Simulation summary

Task: estimate the r2SCAN+rVV10 result for Eu2SnS4 (space group Pbam).
Answer: N_5d(EF) of Eu in states/(eV·Eu atom) 0.066, N_4f(EF) of Eu in states/(eV·Eu atom) 2.04, N_5s(EF) of Sn in states/(eV·Sn atom) 0.10, N_5p(EF) of Sn in states/(eV·Sn atom) 0.008 and N_3p(EF) of S in states/(eV·S atom) 0.045

Task: estimate the r2SCAN with HSE06 band edges result for O vacancy in Pb2SmAl3O8 (space group Pn-3m) (site 8e at 0.14 0.14 0.14) (remark: The perfect crystal gains by a distortion that a defect or a carrier set off in another calculation, so it is probably unstable at 0 K, and these numbers are for the undistorted form; 4f levels left out).
Answer: ε(2+/+) − Ev 1.93 eV, Ec − ε(2+/+) 2.14 eV, ε(+/0) − Ev 2.34 eV, donor ionization energy (+/0) 1.73 eV, acceptor ionization energy (0/−) 3.81 eV and Ec − ε(0/−) 0.27 eV

Q: What does r2SCAN+rVV10 give for tetragonal CuGaSe2(110)/tetragonal InGaP2(100) [zincblende (110)]?
A: The reversible work per unit area to separate the interface into two free surfaces is 1.46 J m⁻², the shortest interatomic distance across the interface is 2.22 Å and the dipole-induced energy shift at the interface is -0.05 eV.

Q: What does PBEsol+DMFT give for Sc3Ru2Tl (space group P4/mmm)?
A: The largest long-lived d-shell local moment in the paramagnetic state is 0.071 Bohr magnetons, the largest instantaneous d-shell magnetic moment is 1.446 Bohr magnetons and the effective mass enhancement is 1.052.